marcasite iron ditelluride (Pnnm, orthorhombic) was studied in PBEsol, where its unit cell volume (Z = 2) equals 122.2 Å³.

Within LDA, O6PbSnSr2 (I4/m, tetragonal) is found to have a unit cell volume of 275.1 Å³ and a number of atoms in the cell of 20.

GaMgZn (Imm2, orthorhombic) was studied in PBEsol, where its unit cell volume equals 103.3 Å³ and its number of formula units Z equals 2.

Ga7O28PSi7Tc (P1, triclinic) was studied in r2SCAN, where its unit cell volume (Z = 1) equals 492.4 Å³ and its volume per atom equals 11.19 Å³.

Within PBE, tantalum diarsenide (C2/m, monoclinic) is found to have a unit cell volume of 220.0 Å³ and a number of atoms in the cell of 12.

GaAlN2 (C2/m) was studied in PBEsol, where its unit cell volume equals 167.6 Å³ and its number of atoms in the cell equals 16.

Within PBEsol, rock-salt BaTe (Fm-3m) is found to have a unit cell volume of 335.4 Å³ and a number of atoms in the cell of 8.

BaGeAs2O8 (C2/m) was studied in r2SCAN, where its unit cell volume equals 336.7 Å³ and its number of atoms in the cell equals 24.

HfZrO4 (Cmmm) was studied in TM, where its unit cell volume (12 atoms) equals 152.4 Å³ and its volume per atom equals 12.70 Å³.

wolfram was studied in EAM (force field), where its unit cell volume equals 31.70 Å³ and its number of atoms in the cell equals 2.

NbRuTa2 (Fm-3m, cubic) was studied in rSCAN, where its unit cell volume (Z = 4) equals 266.2 Å³.

Within r2SCAN, Nb2Se2Te (P21/m, monoclinic) is found to have a unit cell volume of 223.2 Å³ and a number of formula units Z of 2.

zirconium chloride (I-42m, tetragonal) was studied in vdW-DF-cx, where its unit cell volume equals 310.9 Å³ and its number of atoms in the cell equals 10.

fluorite-type PtSn2 was studied in r2SCAN+rVV10, where its unit cell volume equals 268.7 Å³, its number of formula units Z equals 4 and its volume per atom equals 22.39 Å³.

Within vdW-DF-cx, HfSe3Te3Zr (Pm, monoclinic) is found to have a unit cell volume of 208.8 Å³ and a number of atoms in the cell of 8.

Within PBEsol, AlIn3Sb4 (Amm2, orthorhombic) is found to have a unit cell volume of 531.3 Å³, a number of formula units Z of 2 and a volume per atom of 33.21 Å³.

Mo5Ti2 (I4/mmm, tetragonal) was studied in SevenNet-l3i5 (machine-learned potential), where its unit cell volume equals 223.0 Å³ and its number of formula units Z equals 2.

Within RPBE, aluminium nitride is found to have a unit cell volume of 43.00 Å³ and a number of formula units Z of 2.

Within r2SCAN, Ge4Ni3Pt (Pm, monoclinic) is found to have a unit cell volume of 112.9 Å³ and a number of formula units Z of 1.

Ca2MgHgSb4 (I-4m2) was studied in PBEsol, where its unit cell volume equals 419.1 Å³ and its number of atoms in the cell equals 16.

AgCd6SrZn3 (P-6m2, hexagonal) was studied in PBEsol, where its unit cell volume equals 227.9 Å³ and its number of atoms in the cell equals 11.

Within PBEsol, Cd2GeMg2O8Si (Imm2, orthorhombic) is found to have a unit cell volume of 309.2 Å³ and a number of atoms in the cell of 28.

As2BGa3Sb2 (Pmm2, orthorhombic) was studied in PET-OMAD-S (machine-learned potential), where its unit cell volume (Z = 1) equals 182.1 Å³.

Within OFR2, AsLiPd5 (P4/mmm, tetragonal) is found to have a unit cell volume of 105.8 Å³ and a number of formula units Z of 1.